DFT-r2SCAN predicts that Mo in Cu at 600 K has a free energy of segregation to grain boundaries of -0.444 eV, a segregation energy at the deepest site of -0.563 eV and a volume added per dissolved atom of 5.63 Å³.